Task: estimate the r2SCAN result for LaMgGa4 [P6/mmm].
Answer: energy above hull (E_hull) 17 meV atom⁻¹, E_coh per atom 3.33 eV/atom, total DOS at the Fermi energy 0.29 per eV per atom, unenhanced Sommerfeld coefficient γ 4.08 mJ/(mol K²) and crystal density 5.99 g/cc

Task: estimate the r2SCAN result for Ca4Th3UN8 [R-3m].
Answer: energy above hull (E_hull) 38 meV atom⁻¹, E_coh per atom 5.96 eV/atom, total DOS at the Fermi energy 0.31 per eV per atom, unenhanced Sommerfeld coefficient γ 11.5 mJ/(mol K²), crystal density 7.67 g/cc and formation energy per atom including spin-orbit coupling -1.603 eV/atom

Q: What does r2SCAN give for RbPtWO6 [Imma]?
A: The energy above hull (E_hull) is 82 meV atom⁻¹, the E_coh per atom is 5.08 eV/atom, the total DOS at the Fermi energy is 0.29 per eV per atom, the unenhanced Sommerfeld coefficient γ is 6.21 mJ/(mol K²), the crystal density is 7.04 g/cc and the formation energy per atom including spin-orbit coupling is -1.603 eV/atom.

Q: What does r2SCAN give for Ti2Ta3Al3 [Pmmm]?
A: The energy above hull (E_hull) is 78 meV atom⁻¹, the E_coh per atom is 5.78 eV/atom, the total DOS at the Fermi energy is 0.72 per eV per atom, the unenhanced Sommerfeld coefficient γ is 13.60 mJ/(mol K²), the crystal density is 8.94 g/cc and the formation energy per atom including spin-orbit coupling is -0.277 eV/atom.

Task: estimate the r2SCAN+rVV10 result for La4PtAsTe2 [P2/m].
Answer: energy above hull (E_hull) 54 meV atom⁻¹, E_coh per atom 5.56 eV/atom, total DOS at the Fermi energy 0.75 per eV per atom, unenhanced Sommerfeld coefficient γ 14.08 mJ/(mol K²), crystal density 7.17 g/cc and formation energy per atom including spin-orbit coupling -1.664 eV/atom

Q: What does r2SCAN give for TiNi14Cu [P4/mmm]?
A: The energy above hull (E_hull) is 51 meV atom⁻¹, the E_coh per atom is 4.67 eV/atom, the total DOS at the Fermi energy is 1.11 per eV per atom, the unenhanced Sommerfeld coefficient γ is 42.1 mJ/(mol K²) and the crystal density is 8.96 g/cc.

Task: estimate the r2SCAN result for YCo3H2 [R-3m].
Answer: energy above hull (E_hull) 201 meV atom⁻¹, E_coh per atom 4.03 eV/atom, total DOS at the Fermi energy 0.27 per eV per atom, unenhanced Sommerfeld coefficient γ 3.78 mJ/(mol K²) and crystal density 6.90 g/cc

Q: What does r2SCAN give for CaLaPd10 [Pmmm]?
A: The energy above hull (E_hull) is 3 meV atom⁻¹, the E_coh per atom is 4.40 eV/atom, the total DOS at the Fermi energy is 0.97 per eV per atom, the unenhanced Sommerfeld coefficient γ is 27.5 mJ/(mol K²) and the crystal density is 9.47 g/cc.

Q: What does r2SCAN give for Ag3Sc3AlS8 [R-3m]?
A: The energy above hull (E_hull) is 89 meV atom⁻¹, the E_coh per atom is 4.48 eV/atom, the total DOS at the Fermi energy is 0.31 per eV per atom, the unenhanced Sommerfeld coefficient γ is 10.9 mJ/(mol K²) and the crystal density is 4.14 g/cc.

Task: estimate the r2SCAN result for Nb4InC2Sb [P-6m2].
Answer: energy above hull (E_hull) 48 meV atom⁻¹, E_coh per atom 6.22 eV/atom, total DOS at the Fermi energy 0.36 per eV per atom, unenhanced Sommerfeld coefficient γ 6.80 mJ/(mol K²), crystal density 8.26 g/cc and formation energy per atom including spin-orbit coupling -0.488 eV/atom

Task: estimate the r2SCAN result for ordered Mg0.5Zn0.5Pd7 [P4/mmm].
Answer: energy above hull (E_hull) 10 meV atom⁻¹, E_coh per atom 4.00 eV/atom, total DOS at the Fermi energy 1.26 per eV per atom, unenhanced Sommerfeld coefficient γ 23.84 mJ/(mol K²) and crystal density 11.04 g/cc

Task: estimate the r2SCAN result for Pd2Au2Sn [Imma].
Answer: energy above hull (E_hull) 66 meV atom⁻¹, E_coh per atom 3.91 eV/atom, total DOS at the Fermi energy 0.42 per eV per atom, unenhanced Sommerfeld coefficient γ 4.90 mJ/(mol K²), crystal density 13.67 g/cc and formation energy per atom including spin-orbit coupling -0.249 eV/atom

Task: estimate the r2SCAN result for Mg4Pt [Pbam].
Answer: energy above hull (E_hull) 93 meV atom⁻¹, E_coh per atom 2.91 eV/atom, total DOS at the Fermi energy 0.38 per eV per atom, unenhanced Sommerfeld coefficient γ 4.45 mJ/(mol K²), crystal density 4.70 g/cc and formation energy per atom including spin-orbit coupling -0.389 eV/atom

Q: What does r2SCAN+rVV10 give for La6MnSb2 [P-62m]?
A: The energy above hull (E_hull) is 33 meV atom⁻¹, the E_coh per atom is 4.52 eV/atom, the total DOS at the Fermi energy is 0.64 per eV per atom, the unenhanced Sommerfeld coefficient γ is 13.50 mJ/(mol K²), the crystal density is 6.39 g/cc and the formation energy per atom including spin-orbit coupling is -0.698 eV/atom.

Q: What does r2SCAN give for Mg3Rh2In7 [C2/c]?
A: The energy above hull (E_hull) is 0.0 meV atom⁻¹, the E_coh per atom is 3.07 eV/atom, the total DOS at the Fermi energy is 0.32 per eV per atom, the unenhanced Sommerfeld coefficient γ is 8.9 mJ/(mol K²) and the crystal density is 6.78 g/cc.

Q: What does r2SCAN give for Y6Ni2Pt [Immm]?
A: The energy above hull (E_hull) is 35 meV atom⁻¹, the E_coh per atom is 4.88 eV/atom, the total DOS at the Fermi energy is 0.73 per eV per atom, the unenhanced Sommerfeld coefficient γ is 15.57 mJ/(mol K²), the crystal density is 6.52 g/cc and the formation energy per atom including spin-orbit coupling is -0.469 eV/atom.

Task: estimate the r2SCAN result for Ca2Au3Ga [Fmmm].
Answer: energy above hull (E_hull) 26 meV atom⁻¹, E_coh per atom 3.62 eV/atom, total DOS at the Fermi energy 0.46 per eV per atom, unenhanced Sommerfeld coefficient γ 6.54 mJ/(mol K²), crystal density 9.27 g/cc and formation energy per atom including spin-orbit coupling -0.754 eV/atom

Task: estimate the r2SCAN result for CoPt4Be [P4/mmm].
Answer: energy above hull (E_hull) 4 meV atom⁻¹, E_coh per atom 5.57 eV/atom, total DOS at the Fermi energy 0.58 per eV per atom, unenhanced Sommerfeld coefficient γ 8.16 mJ/(mol K²), crystal density 17.61 g/cc and formation energy per atom including spin-orbit coupling -0.342 eV/atom

Q: What does r2SCAN+U give for Sr3Fe2PtO9 [P-3m1]?
A: The energy above hull (E_hull) is 24 meV atom⁻¹, the total DOS at the Fermi energy is 0.36 per eV per atom, the unenhanced Sommerfeld coefficient γ is 12.8 mJ/(mol K²), the crystal density is 6.60 g/cc and the formation energy per atom including spin-orbit coupling is -2.085 eV/atom.

Task: estimate the r2SCAN result for MnPt3Zn [C2/c].
Answer: energy above hull (E_hull) 74 meV atom⁻¹, E_coh per atom 4.89 eV/atom, total DOS at the Fermi energy 0.46 per eV per atom, unenhanced Sommerfeld coefficient γ 5.45 mJ/(mol K²), crystal density 15.92 g/cc and formation energy per atom including spin-orbit coupling -0.512 eV/atom

Q: What does r2SCAN give for Pd2Cu3Ag [P4/mmm]?
A: The energy above hull (E_hull) is 34 meV atom⁻¹, the E_coh per atom is 3.86 eV/atom, the total DOS at the Fermi energy is 0.22 per eV per atom, the unenhanced Sommerfeld coefficient γ is 3.06 mJ/(mol K²) and the crystal density is 10.42 g/cc.

Task: estimate the r2SCAN result for YAgAu6 [C2/m].
Answer: energy above hull (E_hull) 29 meV atom⁻¹, E_coh per atom 3.82 eV/atom, total DOS at the Fermi energy 0.34 per eV per atom, unenhanced Sommerfeld coefficient γ 6.40 mJ/(mol K²), crystal density 15.34 g/cc and formation energy per atom including spin-orbit coupling -0.381 eV/atom

Q: What does r2SCAN give for MgZr2Au6 [C2/m]?
A: The energy above hull (E_hull) is 35 meV atom⁻¹, the E_coh per atom is 4.33 eV/atom, the total DOS at the Fermi energy is 0.38 per eV per atom, the unenhanced Sommerfeld coefficient γ is 8.01 mJ/(mol K²), the crystal density is 13.85 g/cc and the formation energy per atom including spin-orbit coupling is -0.612 eV/atom.

Q: What does r2SCAN give for RuAl3 [Cmcm]?
A: The energy above hull (E_hull) is 80 meV atom⁻¹, the E_coh per atom is 4.79 eV/atom, the total DOS at the Fermi energy is 0.36 per eV per atom, the unenhanced Sommerfeld coefficient γ is 3.40 mJ/(mol K²) and the crystal density is 5.05 g/cc.

Q: What does r2SCAN give for Sc6Ru5Al [Immm]?
A: The energy above hull (E_hull) is 0.0 meV atom⁻¹, the E_coh per atom is 5.55 eV/atom, the total DOS at the Fermi energy is 0.38 per eV per atom, the unenhanced Sommerfeld coefficient γ is 10.7 mJ/(mol K²) and the crystal density is 6.64 g/cc.

Task: estimate the r2SCAN result for GaAl14Si [Amm2].
Answer: energy above hull (E_hull) 66 meV atom⁻¹, E_coh per atom 3.55 eV/atom, total DOS at the Fermi energy 0.36 per eV per atom, unenhanced Sommerfeld coefficient γ 13.8 mJ/(mol K²) and crystal density 3.11 g/cc

Q: What does r2SCAN give for Ti3PdO [Cmcm]?
A: The energy above hull (E_hull) is 27 meV atom⁻¹, the E_coh per atom is 5.60 eV/atom, the total DOS at the Fermi energy is 0.69 per eV per atom, the unenhanced Sommerfeld coefficient γ is 8.10 mJ/(mol K²) and the crystal density is 6.48 g/cc.

Task: estimate the r2SCAN result for LaRuZn [P-62m].
Answer: energy above hull (E_hull) 92 meV atom⁻¹, E_coh per atom 4.15 eV/atom, total DOS at the Fermi energy 0.62 per eV per atom, unenhanced Sommerfeld coefficient γ 4.41 mJ/(mol K²) and crystal density 8.45 g/cc

Q: What does r2SCAN give for Ba2Au3 [R-3m]?
A: The energy above hull (E_hull) is 16 meV atom⁻¹, the E_coh per atom is 3.66 eV/atom, the total DOS at the Fermi energy is 0.54 per eV per atom, the unenhanced Sommerfeld coefficient γ is 6.30 mJ/(mol K²), the crystal density is 8.96 g/cc and the formation energy per atom including spin-orbit coupling is -0.770 eV/atom.

Q: What does r2SCAN give for Th2Hg3Sn3 [Pmmm]?
A: The energy above hull (E_hull) is 7 meV atom⁻¹, the E_coh per atom is 3.28 eV/atom, the total DOS at the Fermi energy is 0.55 per eV per atom, the unenhanced Sommerfeld coefficient γ is 10.32 mJ/(mol K²), the crystal density is 11.34 g/cc and the formation energy per atom including spin-orbit coupling is -0.423 eV/atom.

Task: estimate the r2SCAN result for AcPa9O20 [P-1].
Answer: energy above hull (E_hull) 0.0 meV atom⁻¹, E_coh per atom 7.78 eV/atom, total DOS at the Fermi energy 0.18 per eV per atom, unenhanced Sommerfeld coefficient γ 12.9 mJ/(mol K²), crystal density 10.4 g/cc and formation energy per atom including spin-orbit coupling -3.865 eV/atom

Task: estimate the r2SCAN result for FeRuRhGe [F-43m].
Answer: energy above hull (E_hull) 2 meV atom⁻¹, E_coh per atom 5.39 eV/atom, total DOS at the Fermi energy 0.49 per eV per atom, unenhanced Sommerfeld coefficient γ 4.64 mJ/(mol K²) and crystal density 10.31 g/cc